Computed values

## AuRhTa<sub>2</sub> (I4/mmm)
r2SCAN meta-GGA results
enthalpy of formation: -0.28 eV atom⁻¹

## ordered Sn<sub>0.5</sub>Si<sub>0.5</sub>O<sub>2</sub> (P312), P312 order with 12% unlike pairs
r2SCAN meta-GGA results
enthalpy of formation: -2.20 eV atom⁻¹